Computed values

Calculations on NbRu<sub>5</sub>CuAl<sub>5</sub> (No. 119) with SevenNet-l3i5 (machine-learned potential) yield a conventional cell volume (Z = 2) of 338.4 Å³.

Calculations on tetragonal zircon bismuth orthovanadate (No. 141) with r²SCAN yield a unit cell volume of 343.6 Å³ and a number of atoms in the cell of 24.

With r²SCAN, we obtain for Hf3GeO8 (P4/mmm) a unit-cell volume (Z = 1) of 124.9 Å³.

With WC, we obtain for antifluorite Li2Se (Fm-3m) a volume of the conventional unit cell of 210.4 Å³ and a number of atoms in the cell of 12.

With rev-vdW-DF2, we obtain for YCl (R-3m) a unit cell volume (hexagonal axes, Z = 6) of 328.6 Å³.

With r²SCAN, we obtain for Na2BaAgCd2P3 (C2221) a volume of the conventional unit cell of 888.1 Å³ and a number of formula units Z of 4.

With TM, we obtain for zincblende mercuric telluride a unit cell volume of 278.2 Å³ and a number of formula units Z of 4.

With r²SCAN, we obtain for RuIr (P-3m1) a unit cell volume (4 atoms) of 55.45 Å³.

With GGA-PBEsol, we obtain for Cu2GaAlS4 (I-4) a volume of the unit cell of 290.9 Å³, a number of atoms in the cell of 16 and a volume per atom of 18.18 Å³.

Calculations on scandium monotelluride (No. 129) with r2SCAN+rVV10 yield a unit cell volume of 100.3 Å³, a number of atoms in the cell of 4 and a volume per atom of 25.07 Å³.

Calculations on HfNb<sub>2</sub>N (No. 129) with HSE12s yield a cell volume V (8 atoms) of 119.9 Å³ and a volume per atom of 14.99 Å³.

With HSE, we obtain for chudobaite (Mg<sub>5</sub>(HAsO<sub>4</sub>)<sub>2</sub>(AsO<sub>4</sub>)<sub>2</sub>·10H<sub>2</sub>O) a cell volume V of 529.0 Å³ and a number of formula units Z of 1.

Calculations on BiNi<sub>3</sub>O<sub>6</sub> (No. 7) with r2SCAN+U+rVV10 yield a unit cell volume (20 atoms) of 204.0 Å³.

Calculations on NbWPtCu (No. 25) with r²SCAN yield a conventional cell volume of 60.18 Å³ and a number of atoms in the cell of 4.

With r²SCAN, we obtain for NiPd<sub>2</sub>O<sub>3</sub> (No. 62) a unit cell volume (24 atoms) of 279.6 Å³.

With r2SCAN-L, we obtain for alpha-cristobalite germanium oxide a volume of the unit cell (12 atoms) of 171.8 Å³ and a volume per atom of 14.32 Å³.